Calculated properties

When Ho3ZrN4 [Cmmm] is calculated with r2SCAN meta-GGA, the unit cell volume (16 atoms) is 217.3 Å³. When Ga2Ti2La [I4/mmm] is calculated with PET-OMat-S (machine-learned potential), the unit cell volume is 214.1 Å³, the number of atoms in the cell is 10 and the volume per atom is 21.41 Å³. When K2NiF4-type rubidium tetrafluorozincate is calculated with PET-MAD-S 1.6 (machine-learned potential), the unit cell volume is 232.8 Å³ and the number of formula units Z is 2. We ran r²SCAN+U on NpBa2CsO5 [Immm] and found that its unit cell volume (Z = 2) is 363.2 Å³ and its volume per atom is 20.18 Å³. We ran PET-OMat-S (machine-learned potential) on layered perovskite MoSr2O4 [I4/mmm] and found that its unit cell volume (14 atoms) is 208.9 Å³. We ran r2SCAN meta-GGA on Mo2WTaN4 [Amm2] and found that its unit cell volume is 164.6 Å³ and its number of formula units Z is 2. We ran GGA-PBEsol on AuCu2Ag5 [Amm2] and found that its unit cell volume (32 atoms) is 498.2 Å³. We ran GGA-PBE on TiTaNbNi9 [P4mm] and found that its unit cell volume is 147.1 Å³, its number of atoms in the cell is 12 and its volume per atom is 12.26 Å³.